CaCu5-type ThNi5, (21-31) slab by DFT-r2SCAN => surface formation energy 2.2 J/m^2
NiCr15O24 in R3, no. 146 by DFT-HSE06 => computed band gap in one spin channel 4.54 eV
YAlTeO6 in P-31c, no. 163, F_{O} by r²SCAN with HSE06 band edges (remark: further charges may be stable) => emission FWHM at 300 K for hole capture in charge state -1 0.74 eV
TaW2 in Fmmm, no. 69 by DFT-r2SCAN => ω_p 6.92 eV, Fermi-surface rms average of v_F 8.57 ×10⁵ m/s, bulk resistivity × electron mean free path 9.40 ×10⁻¹⁶ Ω m², smallest principal plasma frequency 6.58 eV, ω_p,max 7.18 eV, electrical resistivity times electron mean free path (ρ·λ) for transport along the best axis 8.67 ×10⁻¹⁶ Ω m²
amorphous Si67H23N10 at 2.330 g/cm³ by r²SCAN with HSE06's shift (remark: a learned potential made the glass; this method failed a lab check: refractive index) => optical constant n at 633 nm 3.693
Ni3Si4 in C2/m, no. 12, (0 1 0) slab, t_film = 5.4 Å by DFT-PBEsol => surface formation energy 2.0 J/m^2
Rh5In3 in Cmmm by DFT-r2SCAN => ω_p 3.52 eV, Fermi-surface rms average of v_F 3.39 ×10⁵ m/s, bulk resistivity × electron mean free path 14.6 ×10⁻¹⁶ Ω m², smallest principal plasma frequency 3.35 eV, ω_p,max 3.72 eV, electrical resistivity times electron mean free path (ρ·λ) for transport along the best axis 13.6 ×10⁻¹⁶ Ω m²
BaSrMn2O6 in P63/mmc, (10-12) surface, ending in half a plane of O over Mn by r²SCAN+U => energy of occupied surface states above the valence band maximum 0.40 eV, bulk CBM minus lowest unoccupied surface-state energy 0.36 eV, mean in-plane tensile surface stress 0.5 N/m